Simulation summary

WC predicts that Au3Cu (Pm-3m) (+1.2% shear strain between [110] and [001]) has an elastic strain energy of 0.264 meV per atom and a σ_shear of 0.505 GPa.

r2SCAN gives Cl1 La1 O4 S1 (P21/c) an electronic dielectric constant of 3.15, an ionic dielectric constant ε_ion of 9.09, a n of 1.78, a birefringence magnitude of 0.028, a normal-incidence reflectivity from ε∞ of 0.078 and an optical polarizability of 11.0 Å³ per formula unit.

r2SCAN gives Ca1 P2 S6 (C2/c) an electronic dielectric constant of 5.03, an ionic dielectric constant ε_ion of 4.47, a n of 2.24, a birefringence magnitude of 0.172, a normal-incidence reflectivity from ε∞ of 0.147 and an optical polarizability of 29.4 Å³ per formula unit.

r2SCAN+U gives the Mn 2p3/2 core level of F6 Mn1 Ni1 (R-3) an EB measured from E_VBM of 643.85 eV.

r2SCAN predicts that Li2 O11 Ta4 (R-3c) has an EFG Vzz (Li) of 0.075 ×10²¹ V/m², a Li-site field-gradient asymmetry parameter of 0.00, an abs(CQ) for Li of 0.073 MHz and a highest-frequency Li NQR line of 0.036 MHz.

r2SCAN predicts that Cs1 F1 H2 Sr1 (P4/mmm) has a CBM effective mass of 0.47 m₀.

r2SCAN gives SrZn4 (Cmcm) an absorption cross section per unit volume of a small sphere in water from 400 to 700 nm of 22 μm²/μm³ and an absorption cross section per unit volume of a small sphere in water from 700 to 1350 nm of 3.8 μm²/μm³.

r2SCAN predicts that MgNbAu2 (P4/mmm) has an E_f of -0.33 eV/atom.

r2SCAN predicts that In3 Pd1 Rh2 (P4/mmm) has a real part of the dielectric function at 633 nm of -2.2 and an imaginary dielectric function ε2(633 nm) of 11.

PBEsol predicts that Ge2 Hf2 V1 (P4/mbm) has a volume per atom of 16.8 A^3/atom.

PBEsol predicts that Al1 Cd2 Li1 Se4 (I-4) (8 GPa) has a calculated Eg (direct) of 2.038 eV.

r2SCAN+U predicts that Br6 Rb1 Sr1 U1 (P-31c) has a formation energy relative to the convex hull of 29 meV per atom and a crystal density of 3.88 g/cc.